Computed values

[r²SCAN+rVV10] Sr5Ag2Bi5 in No. 12: 4d-projected electron count per Ag site in the occupied bands = 9.9, occupied Ag 4d band center relative to the Fermi level = -5.14 eV, 6s-projected electron count per Bi site in the occupied bands = 1.8, occupied Bi 6s band center relative to the Fermi level = -10.75 eV, 6p-projected electron count per Bi site in the occupied bands = 4.4, occupied Bi 6p band center relative to the Fermi level = -2.08 eV
[r²SCAN+rVV10] PdSe2Cl6 in No. 15: 4d-projected electron count per Pd site in the occupied bands = 8.9, occupied Pd 4d band centre relative to the VBM = -1.78 eV, 4p-projected electron count per Se site in the occupied bands = 3.4, 3p-projected electron count per Cl site in the occupied bands = 5.2, occupied Cl 3p band centre relative to the VBM = -2.57 eV
[r2SCAN meta-GGA] Sc5TiPt6 in No. 71: 3d-projected electron count per Sc site in the occupied bands = 1.8, occupied Sc 3d band center relative to the Fermi level = -3.02 eV, 3d-projected electron count per Ti site in the occupied bands = 2.8, occupied Ti 3d band center relative to the Fermi level = -2.94 eV, 5d-projected electron count per Pt site in the occupied bands = 9.0, occupied Pt 5d band center relative to the Fermi level = -3.89 eV
[r2SCAN meta-GGA] TiCuSn in I4/mmm: 3d-projected electron count per Ti site in the occupied bands = 3.0, occupied Ti 3d band center relative to the Fermi level = -1.47 eV, 3d-projected electron count per Cu site in the occupied bands = 9.7, occupied Cu 3d band center relative to the Fermi level = -3.20 eV, 5s-projected electron count per Sn site in the occupied bands = 1.4, occupied Sn 5s band center relative to the Fermi level = -8.01 eV
[r2SCAN meta-GGA] TiTaNbMo in Imm2: 3d-projected electron count per Ti site in the occupied bands = 2.8, occupied Ti 3d band center relative to the Fermi level = -1.37 eV, 5d-projected electron count per Ta site in the occupied bands = 3.9, occupied Ta 5d band center relative to the Fermi level = -1.85 eV, 4d-projected electron count per Nb site in the occupied bands = 4.3, occupied Nb 4d band center relative to the Fermi level = -1.83 eV
[r2SCAN meta-GGA] K3Sb7O9S3 in No. 173: 2p-projected electron count per O site in the occupied bands = 5.0, occupied O 2p band centre relative to the VBM = -4.06 eV, 3p-projected electron count per S site in the occupied bands = 4.8, occupied S 3p band centre relative to the VBM = -1.70 eV
[r2SCAN meta-GGA] Ca3Mg12Rh4 in No. 194: 4d-projected electron count per Rh site in the occupied bands = 9.0, occupied Rh 4d band center relative to the Fermi level = -2.04 eV
[r2SCAN meta-GGA] RbNa2AsO4 in I-42m: 2p-projected electron count per O site in the occupied bands = 5.1, occupied O 2p band centre relative to the VBM = -1.40 eV
[r2SCAN meta-GGA] Dy2FeGa8 in No. 123: 4p-projected electron count per Ga site in the occupied bands = 2.0, occupied Ga 4p band center relative to the Fermi level = -3.50 eV
[r2SCAN meta-GGA] Ti5Zn2Ga5 in No. 12: 4p-projected electron count per Ga site in the occupied bands = 2.7, occupied Ga 4p band center relative to the Fermi level = -3.15 eV
[r2SCAN meta-GGA] LaSb2O6 in P-31m: 5d-projected electron count per La site in the occupied bands = 1.0, occupied La 5d band center relative to the Fermi level = -6.29 eV, 4f-projected electron count per La site in the occupied bands = 0.2, occupied La 4f band center relative to the Fermi level = -4.79 eV, 5s-projected electron count per Sb site in the occupied bands = 1.0, occupied Sb 5s band center relative to the Fermi level = -10.01 eV
[r2SCAN meta-GGA] Ba3Ga3Si2 in No. 63: 5p-projected electron count per Ba site in the occupied bands = 6.0, occupied Ba 5p band center relative to the Fermi level = -13.91 eV, 4s-projected electron count per Ga site in the occupied bands = 1.3, occupied Ga 4s band center relative to the Fermi level = -6.51 eV, 4p-projected electron count per Ga site in the occupied bands = 2.6, occupied Ga 4p band center relative to the Fermi level = -2.58 eV
[r2SCAN meta-GGA] SrSO4 in No. 14: 3p-projected electron count per S site in the occupied bands = 1.2, occupied S 3p band centre relative to the VBM = -5.95 eV, 2p-projected electron count per O site in the occupied bands = 4.9, occupied O 2p band centre relative to the VBM = -2.64 eV
[r2SCAN meta-GGA] Mn2CoAl in No. 99: 3d-projected electron count per Mn site in the occupied bands = 5.7, occupied Mn 3d band center relative to the Fermi level = -2.84 eV, 3d-projected electron count per Co site in the occupied bands = 7.9, occupied Co 3d band center relative to the Fermi level = -2.11 eV, 3p-projected electron count per Al site in the occupied bands = 2.6, occupied Al 3p band center relative to the Fermi level = -3.78 eV
[r²SCAN+rVV10] Sr2SiSe4 in No. 40: 3p-projected electron count per Si site in the occupied bands = 2.3, 4p-projected electron count per Se site in the occupied bands = 5.0, occupied Se 4p band centre relative to the VBM = -1.69 eV
[r²SCAN+rVV10] RbK2GeSe3 in No. 12: 4p-projected electron count per Ge site in the occupied bands = 2.4, 4p-projected electron count per Se site in the occupied bands = 4.9, occupied Se 4p band centre relative to the VBM = -1.32 eV
[r2SCAN meta-GGA] BaPdInSn2 in I4mm: 5p-projected electron count per In site in the occupied bands = 2.2, occupied In 5p band center relative to the Fermi level = -2.73 eV, 5s-projected electron count per Sn site in the occupied bands = 1.5, occupied Sn 5s band center relative to the Fermi level = -7.01 eV, 5p-projected electron count per Sn site in the occupied bands = 2.8, occupied Sn 5p band center relative to the Fermi level = -2.55 eV
[r2SCAN meta-GGA] Li3Mg2RhO6 in C2/m: 4d-projected electron count per Rh site in the occupied bands = 6.7, occupied Rh 4d band centre relative to the VBM = -4.32 eV, 2p-projected electron count per O site in the occupied bands = 5.2, occupied O 2p band centre relative to the VBM = -2.89 eV
[r²SCAN+rVV10] C28H28N4O2S2 in P-1: 2p-projected electron count per C site in the occupied bands = 2.8, occupied C 2p band centre relative to the VBM = -4.99 eV, 1s-projected electron count per H site in the occupied bands = 0.7, occupied H 1s band centre relative to the VBM = -5.94 eV, 2p-projected electron count per O site in the occupied bands = 4.0, occupied O 2p band centre relative to the VBM = -5.07 eV
[r²SCAN+rVV10] Cd(H2PO2)2 in No. 15: 2p-projected electron count per O site in the occupied bands = 5.1, occupied O 2p band centre relative to the VBM = -2.40 eV
[r2SCAN meta-GGA] KHfS2F in No. 11: 3p-projected electron count per K site in the occupied bands = 6.0, occupied K 3p band centre relative to the VBM = -12.53 eV, 5d-projected electron count per Hf site in the occupied bands = 2.3, occupied Hf 5d band centre relative to the VBM = -3.44 eV, 3p-projected electron count per S site in the occupied bands = 4.8, occupied S 3p band centre relative to the VBM = -1.70 eV
[r2SCAN meta-GGA] La2Pd4AgP3 in No. 115: 4d-projected electron count per Ag site in the occupied bands = 9.8, occupied Ag 4d band center relative to the Fermi level = -5.12 eV, 3p-projected electron count per P site in the occupied bands = 3.7, occupied P 3p band center relative to the Fermi level = -3.80 eV
[r2SCAN meta-GGA] Y3Ni2PdIn3 in P-62m: 4d-projected electron count per Y site in the occupied bands = 2.1, occupied Y 4d band center relative to the Fermi level = -2.00 eV, 3d-projected electron count per Ni site in the occupied bands = 8.9, occupied Ni 3d band center relative to the Fermi level = -1.56 eV, 4d-projected electron count per Pd site in the occupied bands = 9.3, occupied Pd 4d band center relative to the Fermi level = -3.32 eV
[r2SCAN meta-GGA] Ba2Co4Ge3As in No. 38: 5p-projected electron count per Ba site in the occupied bands = 6.0, occupied Ba 5p band center relative to the Fermi level = -13.87 eV, 3d-projected electron count per Co site in the occupied bands = 7.9, occupied Co 3d band center relative to the Fermi level = -2.30 eV, 4s-projected electron count per Ge site in the occupied bands = 1.6, occupied Ge 4s band center relative to the Fermi level = -8.88 eV